PBE+D3(BJ) run on ordered AlSe0.5S0.5 (space group R3m, No. 160) finished: cell volume V (hexagonal axes) = 274.8 Å³, number of atoms in the cell = 12
PBEsol run on WNbTi8N10 (space group Cmmm, No. 65) finished: unit cell volume = 380.8 Å³, number of atoms in the cell = 40, volume per atom = 9.519 Å³
PET-OMat-S (machine-learned potential) run on Na3Ba3Sb2Bi (space group P-62m) finished: volume of the unit cell (Z = 1) = 330.5 Å³
r²SCAN run on ZrRb2F6 (space group Cmcm, No. 63) finished: unit cell volume (36 atoms) = 568.8 Å³
r2SCAN+rVV10 run on InTlCl2 (space group Fm-3m, No. 225) finished: volume of the unit cell = 433.3 Å³, number of atoms in the cell = 16, volume per atom = 27.08 Å³
r²SCAN run on CGe (space group C2/m, No. 12) finished: conventional cell volume (16 atoms) = 193.8 Å³
r2SCANh run on Zn7MnIn16O32 (space group P-43m) finished: unit cell volume (56 atoms) = 708.4 Å³, volume per atom = 12.65 Å³
r²SCAN run on ordered Mg0.5Zn0.5Cl2 (space group I41cd, No. 110) finished: cell volume V (96 atoms) = 2647 Å³
r²SCAN run on Sc2SrO4 (space group Cmcm, No. 63) finished: cell volume = 352.0 Å³, number of atoms in the cell = 28
r²SCAN run on InAu5Ba12 (space group Immm, No. 71) finished: volume of the unit cell = 1508 Å³, number of formula units Z = 2
r2SCAN+rVV10 run on C6H18Cl2N2Pd (space group C2/m, No. 12) finished: unit cell volume (58 atoms) = 535.7 Å³
r²SCAN run on V2PbSrO8 (space group P-3, No. 147) finished: unit cell volume = 188.7 Å³, number of atoms in the cell = 12
r²SCAN run on GeSiCSn (space group Cm, No. 8) finished: conventional cell volume (Z = 6) = 439.3 Å³
SevenNet-0 (machine-learned potential) run on LaAg2GeSi (space group I4mm) finished: volume of the conventional unit cell (10 atoms) = 205.7 Å³
HSE06 run on K7As3 (space group R3m, No. 160) finished: volume of the conventional unit cell (hexagonal axes, Z = 3) = 1042 Å³, volume per atom = 34.73 Å³
r²SCAN run on U3ThTl2O12 (space group R-3m, No. 166) finished: unit-cell volume (hexagonal axes, 54 atoms) = 1116 Å³
PBE run on TlLa3 (space group Pm-3m, No. 221) finished: cell volume = 131.4 Å³, number of atoms in the cell = 4
PBEsol run on Zn4S2SeTe (space group P4mm, No. 99) finished: unit-cell volume = 155.4 Å³, number of formula units Z = 1
r2SCAN+rVV10 run on MgBeS2 (space group I-42d) finished: unit cell volume (16 atoms) = 288.3 Å³
PBEsol+D3(BJ) run on ordered Mg0.25Zn0.75O (space group P-43m, No. 215) finished: unit cell volume (8 atoms) = 93.15 Å³
PBEsol run on KAgO2 (space group C2/c) finished: unit cell volume (16 atoms) = 312.8 Å³
PBEsol run on Ag5IO6 (space group R-3c, No. 167) finished: unit cell volume (hexagonal axes) = 960.5 Å³, number of formula units Z = 6, volume per atom = 13.34 Å³
BLYP run on Ru4PrP12 (space group Im-3, No. 204) finished: unit-cell volume = 563.7 Å³, number of formula units Z = 2
rigid-ion Morse (force field) run on BaAl2O4 (space group P6322) finished: volume of the conventional unit cell (Z = 2) = 206.7 Å³